Computed values

K3PrHo2Te6 [C2/m, No. 12] by r2SCAN+rVV10 -> volume of the conventional unit cell 851.3 Å³, number of atoms in the cell 24